Within r2SCAN+U, Fe3O6Ti (space group P1) is found to have a S_vib(50 K) of 6 J/(mol K), a S_vib(100 K) of 33 J/(mol K), a S_vib(200 K) of 108 J/(mol K), a S_vib(298 K) of 177 J/(mol K), a S_vib(600 K) of 327 J/(mol K) and a S_vib(1000 K) of 449 J/(mol K).

Within r2SCAN+U+rVV10, CoAl2Cl8 (space group C2/c) is found to have a S_vib(50 K) of 50 J/(mol K), a S_vib(100 K) of 133 J/(mol K), a S_vib(200 K) of 264 J/(mol K), a S_vib(298 K) of 358 J/(mol K), a S_vib(600 K) of 537 J/(mol K) and a S_vib(1000 K) of 674 J/(mol K).

FHoMoO4 (space group P2_1/c) was studied in r2SCAN, where its S_vib(50 K) equals 11.9 J/(mol K), its S_vib(100 K) equals 42.7 J/(mol K), its S_vib(200 K) equals 103.6 J/(mol K), its S_vib(298 K) equals 152.6 J/(mol K), its S_vib(600 K) equals 256.2 J/(mol K) and its S_vib(1000 K) equals 340.2 J/(mol K).

Within r2SCAN+rVV10, BaAgSb (space group P63/mmc) is found to have a S_vib(50 K) of 27.3 J/(mol K), a S_vib(100 K) of 65.7 J/(mol K), a S_vib(200 K) of 113.1 J/(mol K), a S_vib(298 K) of 142.2 J/(mol K), a S_vib(600 K) of 194.1 J/(mol K) and a S_vib(1000 K) of 232.2 J/(mol K).

Within r2SCAN, BaB2C2 (space group I4/mcm) is found to have a S_vib(50 K) of 7.5 J/(mol K), a S_vib(100 K) of 22.5 J/(mol K), a S_vib(200 K) of 50.5 J/(mol K), a S_vib(298 K) of 75.0 J/(mol K), a S_vib(600 K) of 136.5 J/(mol K) and a S_vib(1000 K) of 193.0 J/(mol K).

Within r2SCAN+rVV10, NaH2AsO4·H2O (space group P2_1/m) is found to have a S_vib(50 K) of 15 J/(mol K), a S_vib(100 K) of 50 J/(mol K), a S_vib(200 K) of 117 J/(mol K), a S_vib(298 K) of 172 J/(mol K), a S_vib(600 K) of 297 J/(mol K) and a S_vib(1000 K) of 409 J/(mol K).

Within r2SCAN, Ag3O7P2 (space group Imma) is found to have a S_vib(50 K) of 47 J/(mol K), a S_vib(100 K) of 110 J/(mol K), a S_vib(200 K) of 211 J/(mol K), a S_vib(298 K) of 289 J/(mol K), a S_vib(600 K) of 458 J/(mol K) and a S_vib(1000 K) of 600 J/(mol K).

Within r2SCAN+rVV10, AgAsK2 (space group Cmcm) is found to have a S_vib(50 K) of 29.2 J/(mol K), a S_vib(100 K) of 75.2 J/(mol K), a S_vib(200 K) of 136.8 J/(mol K), a S_vib(298 K) of 174.8 J/(mol K), a S_vib(600 K) of 243.6 J/(mol K) and a S_vib(1000 K) of 294.4 J/(mol K).

Within r2SCAN, HoRe2 (space group P63/mmc) is found to have a S_vib(50 K) of 13.2 J/(mol K), a S_vib(100 K) of 43.5 J/(mol K), a S_vib(200 K) of 88.2 J/(mol K), a S_vib(298 K) of 116.4 J/(mol K), a S_vib(600 K) of 168.0 J/(mol K) and a S_vib(1000 K) of 205.8 J/(mol K).

MnP-type RhSb was studied in r2SCAN, where its S_vib(50 K) equals 7.4 J/(mol K), its S_vib(100 K) equals 25.6 J/(mol K), its S_vib(200 K) equals 54.2 J/(mol K), its S_vib(298 K) equals 73.0 J/(mol K), its S_vib(600 K) equals 107.0 J/(mol K) and its S_vib(1000 K) equals 132.4 J/(mol K).

AlAs4In3 (space group P-43m) was studied in r2SCAN+rVV10, where its S_vib(50 K) equals 40.8 J/(mol K), its S_vib(100 K) equals 106.4 J/(mol K), its S_vib(200 K) equals 211.2 J/(mol K), its S_vib(298 K) equals 283.2 J/(mol K), its S_vib(600 K) equals 417.6 J/(mol K) and its S_vib(1000 K) equals 518.4 J/(mol K).

Cl2CuO2Sr2 (space group I4/mmm) was studied in r2SCAN, where its S_vib(50 K) equals 14.7 J/(mol K), its S_vib(100 K) equals 59.5 J/(mol K), its S_vib(200 K) equals 142.1 J/(mol K), its S_vib(298 K) equals 202.3 J/(mol K), its S_vib(600 K) equals 317.1 J/(mol K) and its S_vib(1000 K) equals 404.6 J/(mol K).